Calculated properties

Q: What does DFT (r2SCAN) give for Li5GeP3 [P21/c]?
A: The electron effective mass for density of states calculations is 2.0 m0, the electron effective density of states (Nc) at 300 K is 7.1e+19 per cm³, the energy separation between the two lowest conduction bands is 0.00 eV, the hole effective mass m_p* is 0.76 m0, the effective hole mass for density of states calculations is 1.1 m0 and the effective density of states in the valence band at 300 K is 2.8e+19 per cm³.

Q: What does r²SCAN+rVV10 give for C22H28Br2N4O2PdS2 [P-1, No. 2]?
A: The electron effective mass for density of states calculations is 17 m0, the electron effective density of states (Nc) at 300 K is 1.7e+21 per cm³, the energy separation between the two lowest conduction bands is 0.39 eV, the hole effective mass m_p* is 8.1 m0, the effective hole mass for density of states calculations is 9.5 m0 and the effective density of states in the valence band at 300 K is 7.4e+20 per cm³.

Q: What does DFT (r2SCAN) give for Ag8Te3Se [P1, No. 1]?
A: The electron effective mass for density of states calculations is 0.29 m0, the electron effective density of states (Nc) at 300 K is 3.9e+18 per cm³, the energy separation between the two lowest conduction bands is 0.93 eV, the hole effective mass m_p* is 0.72 m0, the effective hole mass for density of states calculations is 2.0 m0 and the effective density of states in the valence band at 300 K is 6.9e+19 per cm³.

Task: estimate the r²SCAN+rVV10 result for CsErNb6Br18 [P-31c, No. 163].
Answer: electron effective mass for density of states calculations 9.7 m0, electron effective density of states (Nc) at 300 K 7.5e+20 per cm³, energy separation between the two lowest conduction bands 0.00 eV, hole effective mass m_p* 2.1 m0, effective hole mass for density of states calculations 3.8 m0 and effective density of states in the valence band at 300 K 1.9e+20 per cm³

Q: What does DFT (r2SCAN) give for Ca3MoO6 [R-3, No. 148]?
A: The electron effective mass for density of states calculations is 5.0 m0, the electron effective density of states (Nc) at 300 K is 2.8e+20 per cm³, the energy separation between the two lowest conduction bands is 0.08 eV, the hole effective mass m_p* is 5.3 m0, the effective hole mass for density of states calculations is 15 m0 and the effective density of states in the valence band at 300 K is 1.4e+21 per cm³.

Q: What does r²SCAN+rVV10 give for Cs2LiErBr6 [R-3m, No. 166]?
A: The electron effective mass for density of states calculations is 1.8 m0, the electron effective density of states (Nc) at 300 K is 6.1e+19 per cm³, the energy separation between the two lowest conduction bands is 0.05 eV, the hole effective mass m_p* is 2.7 m0, the effective hole mass for density of states calculations is 2.3 m0 and the effective density of states in the valence band at 300 K is 8.5e+19 per cm³.

Q: What does r²SCAN+rVV10 give for ZrS2 [R-3m, No. 166]?
A: The electron effective mass for density of states calculations is 1.8 m0, the electron effective density of states (Nc) at 300 K is 5.8e+19 per cm³, the energy separation between the two lowest conduction bands is 0.19 eV, the hole effective mass m_p* is 0.88 m0, the effective hole mass for density of states calculations is 3.1 m0 and the effective density of states in the valence band at 300 K is 1.4e+20 per cm³.

Task: estimate the DFT (r2SCAN) result for NaCuZrSe3 [Pnma, No. 62].
Answer: electron effective mass for density of states calculations 2.6 m0, electron effective density of states (Nc) at 300 K 1.1e+20 per cm³, energy separation between the two lowest conduction bands 0.00 eV, hole effective mass m_p* 0.89 m0, effective hole mass for density of states calculations 2.2 m0 and effective density of states in the valence band at 300 K 8.1e+19 per cm³

Q: What does DFT (r2SCAN) give for RbPrW2O8 [C2/c, No. 15]?
A: The electron effective mass for density of states calculations is 6.4 m0, the electron effective density of states (Nc) at 300 K is 4e+20 per cm³, the energy separation between the two lowest conduction bands is 0.07 eV, the hole effective mass m_p* is 6.1 m0, the effective hole mass for density of states calculations is 13 m0 and the effective density of states in the valence band at 300 K is 1.1e+21 per cm³.

Q: What does r²SCAN+rVV10 give for Ag2SnGeBr6 [R3]?
A: The electron effective mass for density of states calculations is 3.6 m0, the electron effective density of states (Nc) at 300 K is 1.7e+20 per cm³, the energy separation between the two lowest conduction bands is 0.05 eV, the hole effective mass m_p* is 0.88 m0, the effective hole mass for density of states calculations is 0.88 m0 and the effective density of states in the valence band at 300 K is 2.1e+19 per cm³.

Q: What does DFT (r2SCAN) give for Am2O2(CO3) [Cmcm, No. 63]?
A: The electron effective mass for density of states calculations is 3.1 m0, the electron effective density of states (Nc) at 300 K is 1.4e+20 per cm³, the CB1–CB2 separation within the CBM spin channel is 0.00 eV, the energy of the opposite-spin conduction band minimum above the CBM is 1.98 eV, the hole effective mass m_p* is 6.4 m0 and the effective hole mass for density of states calculations is 6.9 m0.

Task: estimate the r²SCAN+U result for CuCrAsO6 [P42nm].
Answer: electron effective mass for density of states calculations 1.9 m0, electron effective density of states (Nc) at 300 K 6.5e+19 per cm³, CB1–CB2 separation within the CBM spin channel 0.00 eV, energy of the opposite-spin conduction band minimum above the CBM 2.05 eV, hole effective mass m_p* 3.2 m0 and effective hole mass for density of states calculations 5.8 m0

Q: What does r²SCAN+rVV10 give for Cd4BeTe5 [I-4, No. 82]?
A: The electron effective mass for density of states calculations is 0.12 m0, the electron effective density of states (Nc) at 300 K is 1.1e+18 per cm³, the energy separation between the two lowest conduction bands is 2.06 eV, the hole effective mass m_p* is 0.60 m0, the effective hole mass for density of states calculations is 1.5 m0 and the effective density of states in the valence band at 300 K is 4.5e+19 per cm³.

Task: estimate the r²SCAN+rVV10 result for CdRuCl6 [C2/m, No. 12].
Answer: electron effective mass for density of states calculations 10 m0, electron effective density of states (Nc) at 300 K 8.5e+20 per cm³, CB1–CB2 separation within the CBM spin channel 0.00 eV, hole effective mass m_p* 9.2 m0, effective hole mass for density of states calculations 9.8 m0 and effective density of states in the valence band at 300 K 7.7e+20 per cm³

Q: What does r²SCAN+rVV10 give for Tl4Sm3ErS8 [R-3m, No. 166]?
A: The electron effective mass for density of states calculations is 1.5 m0, the electron effective density of states (Nc) at 300 K is 4.8e+19 per cm³, the energy separation between the two lowest conduction bands is 0.08 eV, the hole effective mass m_p* is 0.36 m0, the effective hole mass for density of states calculations is 0.38 m0 and the effective density of states in the valence band at 300 K is 6e+18 per cm³.

Task: estimate the r²SCAN+rVV10 result for Ho2SiAt2 [R-3m, No. 166].
Answer: electron effective mass for density of states calculations 1.5 m0, electron effective density of states (Nc) at 300 K 4.8e+19 per cm³, energy separation between the two lowest conduction bands 2.62 eV, hole effective mass m_p* 0.66 m0, effective hole mass for density of states calculations 1.4 m0 and effective density of states in the valence band at 300 K 4.1e+19 per cm³

Q: What does r²SCAN+U give for MgMn3F8 [Pm-3m, No. 221]?
A: The electron effective mass for density of states calculations is 0.50 m0, the electron effective density of states (Nc) at 300 K is 8.9e+18 per cm³, the CB1–CB2 separation within the CBM spin channel is 1.15 eV, the hole effective mass m_p* is 10 m0, the effective hole mass for density of states calculations is 8.0 m0 and the effective density of states in the valence band at 300 K is 5.6e+20 per cm³.

Q: What does DFT (r2SCAN) give for SrCaNBr [R3m, No. 160]?
A: The electron effective mass for density of states calculations is 1.4 m0, the electron effective density of states (Nc) at 300 K is 4.1e+19 per cm³, the energy separation between the two lowest conduction bands is 1.60 eV, the hole effective mass m_p* is 12 m0, the effective hole mass for density of states calculations is 24 m0 and the effective density of states in the valence band at 300 K is 2.9e+21 per cm³.

Q: What does r²SCAN+rVV10 give for Sr3SnS4 [I4/mmm, No. 139]?
A: The electron effective mass for density of states calculations is 0.58 m0, the electron effective density of states (Nc) at 300 K is 1.1e+19 per cm³, the energy separation between the two lowest conduction bands is 0.04 eV, the hole effective mass m_p* is 0.18 m0, the effective hole mass for density of states calculations is 0.56 m0 and the effective density of states in the valence band at 300 K is 1.1e+19 per cm³.

Q: What does DFT (r2SCAN) give for BaAl4Sb2O12 [I4/m, No. 87]?
A: The electron effective mass for density of states calculations is 0.46 m0, the electron effective density of states (Nc) at 300 K is 7.9e+18 per cm³, the energy separation between the two lowest conduction bands is 0.92 eV, the hole effective mass m_p* is 2.4 m0, the effective hole mass for density of states calculations is 2.3 m0 and the effective density of states in the valence band at 300 K is 8.8e+19 per cm³.

Q: What does r²SCAN+rVV10 give for CsRb2CaCl5 [Immm, No. 71]?
A: The electron effective mass for density of states calculations is 0.48 m0, the electron effective density of states (Nc) at 300 K is 8.3e+18 per cm³, the energy separation between the two lowest conduction bands is 0.94 eV, the hole effective mass m_p* is 2.7 m0, the effective hole mass for density of states calculations is 9.7 m0 and the effective density of states in the valence band at 300 K is 7.6e+20 per cm³.

Q: What does r²SCAN+rVV10 give for CsRbAuP [P21/m, No. 11]?
A: The electron effective mass for density of states calculations is 0.39 m0, the electron effective density of states (Nc) at 300 K is 6e+18 per cm³, the energy separation between the two lowest conduction bands is 0.70 eV, the hole effective mass m_p* is 1.6 m0, the effective hole mass for density of states calculations is 1.5 m0 and the effective density of states in the valence band at 300 K is 4.6e+19 per cm³.

Q: What does r²SCAN+rVV10 give for C18H20CuN2O4 [P-1, No. 2]?
A: The electron effective mass for density of states calculations is 9.7 m0, the electron effective density of states (Nc) at 300 K is 7.6e+20 per cm³, the CB1–CB2 separation within the CBM spin channel is 0.94 eV, the energy of the opposite-spin conduction band minimum above the CBM is 0.93 eV, the hole effective mass m_p* is 3.0 m0 and the effective hole mass for density of states calculations is 3.5 m0.

Q: What does r²SCAN+U give for CoGaAlO4 [P4122, No. 91]?
A: The electron effective mass for density of states calculations is 0.36 m0, the electron effective density of states (Nc) at 300 K is 5.4e+18 per cm³, the CB1–CB2 separation within the CBM spin channel is 0.61 eV, the hole effective mass m_p* is 2.8 m0, the effective hole mass for density of states calculations is 4.3 m0 and the effective density of states in the valence band at 300 K is 2.2e+20 per cm³.